Computed values

Compound; Space group; Functional; E_f [eV atom⁻¹]
Ba2PbCeO6; P21/c; DFT-r2SCAN; -2.7